crystal & symmetry & method & result \\
\hline
AgLiAl2Se4 & I-4, tetragonal & WC & unit-cell volume (Z = 2) 377.2 Å³; volume per atom 23.57 Å³ \\
zinc-blende beryllium monosulfide & F-43m, cubic & MACE-MPA-0 (machine-learned potential) & unit cell volume 114.8 Å³; number of atoms in the cell 8 \\
FeSn2Sb & I4_1/acd, tetragonal & DFT (r2SCAN) & unit-cell volume 1486 Å³; number of formula units Z 16 \\
Sc2CdGa & Fm-3m, cubic & MACE-MPA-0 (machine-learned potential) & cell volume 332.0 Å³; number of atoms in the cell 16; volume per atom 20.75 Å³ \\
PtCu5 & P2/m, monoclinic & N12 & cell volume V 73.32 Å³; number of atoms in the cell 6; volume per atom 12.22 Å³ \\
Sr2SiS8O28 & P2_1/c, monoclinic & DFT (r2SCAN) & cell volume 1113 Å³; number of atoms in the cell 78; volume per atom 14.27 Å³ \\
zirconium titanate (ZrTiO4) & Cmmm, orthorhombic & DFT (LDA) & conventional cell volume 134.7 Å³; number of atoms in the cell 12; volume per atom 11.23 Å³ \\
potassium hexaboride (KB6) & Pm-3m, cubic & r²SCAN+D3 & unit cell volume 73.92 Å³; number of formula units Z 1; volume per atom 10.56 Å³ \\
CsNbWO6 & P212121 & DFT (r2SCAN) & volume of the unit cell (Z = 4) 566.6 Å³ \\
Ga3As2Sb & Imm2 & PET-OMat-S (machine-learned potential) & cell volume (12 atoms) 309.4 Å³ \\
KAlO3 & P4mm, tetragonal & hybrid DFT (HSE06) & conventional cell volume 69.91 Å³; number of atoms in the cell 5 \\
NaAgO & I4/mmm, tetragonal & DFT-PBEsol & cell volume V 406.4 Å³; number of atoms in the cell 24 \\
MoWSe2Te2 & P-6m2 & rev-vdW-DF2 & volume of the conventional unit cell 137.1 Å³; number of formula units Z 1; volume per atom 22.86 Å³ \\
Si2TeO7 & Pa-3, cubic & DFT (r2SCAN) & unit cell volume (40 atoms) 531.6 Å³; volume per atom 13.29 Å³ \\
oxalonitrile (C2N2) & Pbca, orthorhombic & DFT (r2SCAN) & unit cell volume 281.1 Å³; number of formula units Z 4; volume per atom 17.57 Å³ \\
CuInSeS & Cc, monoclinic & PBE0-1/3 & unit cell volume 368.0 Å³; number of atoms in the cell 16; volume per atom 23.00 Å³ \\
SrCaO2 & R-3m, rhombohedral & DFT-PBE & unit-cell volume (hexagonal axes, 12 atoms) 190.4 Å³; volume per atom 15.86 Å³ \\
Mg3S2Se & R3m & hybrid DFT (HSE06) & unit cell volume (hexagonal axes, 18 atoms) 429.7 Å³ \\
Fe3AlH & Pm-3m, cubic & DFT (LDA) & unit cell volume (Z = 1) 46.33 Å³; volume per atom 9.265 Å³ \\
HfZrS4 & C2/m & PET-OMAD-S+D3(BJ) (machine-learned potential) & volume of the conventional unit cell 488.3 Å³; number of formula units Z 4 \\
rock-salt AgCl & Fm-3m & RPBE+D3 & volume of the unit cell 178.6 Å³; number of atoms in the cell 8 \\
TiCrSe2 & P-3m1, trigonal & DFT-PBE & unit cell volume 72.35 Å³; number of formula units Z 1 \\
PdRhTe4 & P2/m, monoclinic & r²SCAN+rVV10 & volume of the unit cell (Z = 1) 145.9 Å³ \\
Y8PSe3S4 & R-3m, rhombohedral & DFT (r2SCAN) & conventional cell volume (hexagonal axes, Z = 3) 1076 Å³; volume per atom 22.41 Å³ \\